DFT results

Crystal & Symmetry & System & Method & Remark & Result \\
\hline
C13H20N2O & P-1 & H vacancy, site 2i at 0.09 0.23 0.51 & r2SCAN+rVV10 with HSE06 band edges & - & unpaired-spin count for q = +1 0.00; unpaired-spin count for q = 0 1; unpaired-spin count for q = -1 0.00 \\
BaNb$_2$O$_6$ & Pbam & N incorporated on the O sublattice (NO), site 4h at 0.11 0.8 0.5 & r2SCAN with HSE06 band edges & - & unpaired-spin count for q = +2 1; unpaired-spin count for q = +1 0.00; unpaired-spin count for q = -1 0.00 \\
Cd3(AsO4)2 & P21/c & Li on Cd's site, site 4e at 0.36 0.69 0.63 & r2SCAN with HSE06 band edges & further charges may be stable & unpaired-spin count for q = 0 1; unpaired-spin count for q = -1 0.00 \\
C$_2$CuN$_3$ & Cmcm & Cd incorporated on the Cu sublattice (CdCu) & r2SCAN+rVV10 with HSE06 band edges & - & unpaired-spin count for q = +1 0.00; unpaired-spin count for q = 0 1; unpaired-spin count for q = -1 0.00 \\
ScTiSbO6 & P-31c & Cr on Sc's site & r2SCAN with HSE06 band edges & - & unpaired-spin count for q = +3 0.00; unpaired-spin count for q = +2 1; unpaired-spin count for q = +1 2; unpaired-spin count for q = 0 3; unpaired-spin count for q = -1 4 \\
cubic BaZrO3 & Pm-3m & Al on Zr's site & r2SCAN with HSE06 band edges & - & unpaired-spin count for q = +2 1; unpaired-spin count for q = 0 1; unpaired-spin count for q = -1 0.00 \\
FOSm & R$\bar{3}$m & F-site vacancy (VF) & r2SCAN with HSE06 band edges & further charges may be stable & unpaired-spin count for q = +1 0.00; unpaired-spin count for q = 0 1; unpaired-spin count for q = -1 0.00 \\
ScI3 & R-3 & interstitial Sc & r2SCAN+rVV10 with HSE06 band edges & further charges may be stable & unpaired-spin count for q = +3 0.00; unpaired-spin count for q = +2 1; unpaired-spin count for q = +1 2; unpaired-spin count for q = 0 3 \\
Ag2GeTe2S & Cmc21 & S on Ge's site & r2SCAN+rVV10 with HSE06 band edges & further charges may be stable & unpaired-spin count for q = -1 1; unpaired-spin count for q = -2 0.00 \\
rhombohedral AlLaO$_3$ & R$\bar{3}$c & La-on-Al antisite (LaAl) & r2SCAN with HSE06 band edges & - & unpaired-spin count for q = +2 0.00; unpaired-spin count for q = +1 1; unpaired-spin count for q = 0 0.00 \\
GeSiS3 & P21/c & Ga on Ge's site & r2SCAN+rVV10 with HSE06 band edges & - & unpaired-spin count for q = +1 0.00; unpaired-spin count for q = 0 1; unpaired-spin count for q = -1 0.00 \\
F$_2$O$_3$Sr$_2$Ti & P4/nmm & F-on-O antisite (FO), site 4f at 0.75 0.25 0.29 & r2SCAN with HSE06 band edges & further charges may be stable & unpaired-spin count for q = +1 0.00; unpaired-spin count for q = 0 1 \\
wurtsalt N$_2$ZnZr & P3m1 & N-on-Zn antisite (NZn) & r2SCAN with HSE06 band edges & - & unpaired-spin count for q = +3 0.00; unpaired-spin count for q = -1 0.00; unpaired-spin count for q = -2 1; unpaired-spin count for q = -3 0.00 \\
CdSnAsP & I212121 & P vacancy & r2SCAN+rVV10 with HSE06 band edges & - & unpaired-spin count for q = 0 1; unpaired-spin count for q = -1 0.00 \\
tetragonal O$_3$PbTe & - & Te-site vacancy (VTe) & r2SCAN with HSE06 band edges & further charges may be stable & unpaired-spin count for q = +1 1; unpaired-spin count for q = 0 2; unpaired-spin count for q = -2 0.00; unpaired-spin count for q = -4 0.00 \\
MgCd3O4 & P-43m & Li on Cd's site & r2SCAN with HSE06 band edges & - & unpaired-spin count for q = +1 0.00; unpaired-spin count for q = 0 1; unpaired-spin count for q = -1 0.00 \\
CsNO$_2$ & P3$_1$21 & Cs-site vacancy (VCs) & r2SCAN with HSE06 band edges & further charges may be stable & unpaired-spin count for q = 0 1; unpaired-spin count for q = -1 0.00 \\